Calculated properties

r²SCAN+D4 run on Cu2SiSe3 in Cc finished: volume of the conventional unit cell (24 atoms) = 489.6 Å³
DFT (r2SCAN) run on cesium gold sulfide (CsAu3S2) in P-3m1 finished: volume of the conventional unit cell = 180.2 Å³, number of atoms in the cell = 6, volume per atom = 30.03 Å³